Mg2Cd2BeTe5 (R3m) by r²SCAN -> unit cell volume (hexagonal axes) 963.9 Å³, number of atoms in the cell 30
MnRuAs (Pnma) by r²SCAN -> unit cell volume (Z = 4) 180.1 Å³
Zr2WB6 (P6/mmm) by r²SCAN -> unit cell volume (Z = 1) 87.39 Å³
HfGaAl2 (Fmmm) by SevenNet-0 (machine-learned potential) -> unit cell volume (Z = 4) 279.2 Å³
MnTiO3 (Pnma) by r²SCAN (remark: not the ground state) -> unit cell volume 205.8 Å³, number of formula units Z 4
fcc Pd by PBEsol -> unit cell volume 58.17 Å³, number of atoms in the cell 4
PbZn4S4Te (R3m) by LDA -> unit cell volume (hexagonal axes) 676.5 Å³, number of atoms in the cell 30, volume per atom 22.55 Å³
Ti6In2N (Fm-3m) by r2SCAN-L -> unit cell volume (36 atoms) 582.3 Å³
MnTiO4 (Pmc21) by r2SCAN+U -> unit cell volume (Z = 2) 129.1 Å³, volume per atom 10.76 Å³
O3-KCrS2 by SevenNet-0 (machine-learned potential) -> unit cell volume (hexagonal axes, 12 atoms) 248.5 Å³, volume per atom 20.70 Å³
TaHf2NbSi4 (Pmmm) by r²SCAN -> unit cell volume 131.6 Å³, number of formula units Z 1
W2Mo2P3Te2 (R3m) by r2SCAN+D4 -> unit cell volume (hexagonal axes, Z = 3) 480.1 Å³
Ba2Au6ZnBi (C2/m) by r²SCAN -> unit cell volume 525.2 Å³, number of atoms in the cell 20
Mg3La3Zn2Al (P-62m) by AM05 -> unit cell volume (Z = 1) 222.9 Å³, volume per atom 24.77 Å³
BaSrMg2Ag2 (Cmmm) by PET-MAD-S 1.6 (machine-learned potential) -> unit cell volume 713.8 Å³, number of atoms in the cell 24
TaAs (I41md) by r²SCAN -> unit cell volume 139.2 Å³, number of formula units Z 4
Sr5Ag2Zn (I4/mcm) by r²SCAN -> unit cell volume 1151 Å³, number of formula units Z 4
zinc-blende MgSe (F-43m) by PBEsol -> unit cell volume (8 atoms) 209.2 Å³
Li2PbGeSe4 (I-42m) by HSE06 -> unit cell volume 381.2 Å³, number of formula units Z 2
Fe3Ni2Ir4 (C2/m) by r²SCAN -> unit cell volume 231.1 Å³, number of atoms in the cell 18
LiCu2I3 (Imm2) by r2SCAN+rVV10 -> unit cell volume 339.4 Å³, number of atoms in the cell 12, volume per atom 28.28 Å³
Pd3Se (I-4) by PET-OMAD-S (machine-learned potential) -> unit cell volume (32 atoms) 493.3 Å³
SrCa5Se6 (C2/m) by PET-OMat-S+D3(BJ) (machine-learned potential) -> unit cell volume (Z = 2) 627.8 Å³
CaYAlTiO6 (Pc) by r²SCAN -> unit cell volume 212.6 Å³, number of atoms in the cell 20
Ti2Nb2B3 (R-3m) by PBEsol -> unit cell volume (hexagonal axes, 21 atoms) 266.8 Å³
Sc5ZrRh6 (Cmmm) by r²SCAN -> unit cell volume (24 atoms) 403.0 Å³
BaLaFe3O7 (P21) by r2SCAN+U -> unit cell volume (24 atoms) 369.8 Å³
CdNiTc2O6 (Pc) by r2SCAN+U -> unit cell volume (Z = 2) 221.6 Å³
Zr2Cu3In2 (R-3m) by r²SCAN -> unit cell volume (hexagonal axes, 21 atoms) 387.6 Å³
ZrAuGa (F-43m) by r²SCAN -> unit cell volume 245.8 Å³, number of atoms in the cell 12
NiH4I2O10·6H2O (P21/c) by r2SCAN+rVV10 -> unit cell volume 607.6 Å³, number of formula units Z 2
CoPd (R-3m) by EAM (force field) -> unit cell volume (hexagonal axes) 79.26 Å³, number of atoms in the cell 6, volume per atom 13.21 Å³